Simulation summary

1. interface of InxGa1−xP (x = 0.3125) with GaAs on a (001) GaAs substrate: HSE06 + spin-orbit coupling conduction band step from the first layer to the second layer -0.264 eV, valence band step from the second layer to the first layer -0.392 eV, computed Eg(first layer) 1.96 eV, computed Eg(second layer) 1.30 eV
2. interface of MgS1−xSex (x = 0.5625) with Hg0.1875Zn0.6875Cd0.125Se on a (001) InP substrate: HSE06 + spin-orbit coupling conduction band step from the first layer to the second layer -1.11 eV, valence band step from the second layer to the first layer -1.15 eV, computed Eg(first layer) 3.73 eV, computed Eg(second layer) 1.46 eV
3. interface of SrSnO3 with LaScO3 on a (001) BaTiO3 substrate: a dielectric-dependent hybrid + spin-orbit coupling (remark: this method failed a lab check: barrier for electrons) conduction band step from the first layer to the second layer 2.396 eV
4. β-Al0.75In0.25GaO3/β-Al1.5In0.25Ga0.25O3 on β-Ga2O3(−201): a dielectric-dependent hybrid + spin-orbit coupling conduction band step from the first layer to the second layer 0.488 eV, computed Eg(first layer) 5.527 eV, computed Eg(second layer) 6.254 eV
5. In0.1875Al0.8125N/In0.1875Ga0.8125N on GaN(10−10): HSE06 + spin-orbit coupling conduction band step from the first layer to the second layer -0.705 eV, computed Eg(first layer) 3.589 eV, computed Eg(second layer) 2.484 eV
6. interface of Si1−xGex (x = 0.84375) with Si on a (110) Si substrate: HSE06 + spin-orbit coupling conduction band step from the first layer to the second layer -0.140 eV, valence band step from the second layer to the first layer 0.900 eV, computed Eg(first layer) 0.362 eV, computed Eg(second layer) 1.123 eV
7. β-Ga2O3/β-AlGaO3 on β-Al0.25Ga1.75O3(−201): a dielectric-dependent hybrid + spin-orbit coupling conduction band step from the first layer to the second layer 0.856 eV, computed Eg(first layer) 5.118 eV, computed Eg(second layer) 6.143 eV
8. interface of BiScO3 with SrSnxTi1−xO3 (x = 0.5) on a (001) SrSn0.5Ti0.5O3 substrate: a dielectric-dependent hybrid + spin-orbit coupling (remark: this method failed a lab check: barrier for electrons) conduction band step from the first layer to the second layer 0.560 eV
9. β-Al0.5In0.25Ga1.25O3/β-Al0.25Ga1.75O3 on β-Al0.25Ga1.75O3(−201): a dielectric-dependent hybrid + spin-orbit coupling conduction band step from the first layer to the second layer -0.082 eV, computed Eg(first layer) 5.229 eV, computed Eg(second layer) 5.306 eV
10. interface of AgNbO3 with CaSnO3 on a (001) KTaO3 substrate: a dielectric-dependent hybrid + spin-orbit coupling (remark: this method failed a lab check: barrier for electrons) conduction band step from the first layer to the second layer 1.08 eV
11. interface of InxGa1−xP (x = 0.6875) with InxAl1−xAs (x = 0.625) on a (001) InP substrate: HSE06 + spin-orbit coupling conduction band step from the first layer to the second layer -0.028 eV, valence band step from the second layer to the first layer -0.153 eV, computed Eg(first layer) 1.329 eV, computed Eg(second layer) 1.149 eV
12. Zn0.75Cd0.25Se0.25Te0.75/Zn0.25Cd0.75S0.4375Te0.5625 on GaSb(001): HSE06 + spin-orbit coupling conduction band step from the first layer to the second layer -0.451 eV, valence band step from the second layer to the first layer 0.233 eV, computed Eg(first layer) 1.596 eV, computed Eg(second layer) 1.377 eV